DFT results

Crystal  Symmetry  Theory  E_f [eV/atom]  experiment
marcasite FeTe2  Pnnm  r2SCAN-L  -0.14  formation enthalpy = -17.2 kcal/mol (298 K)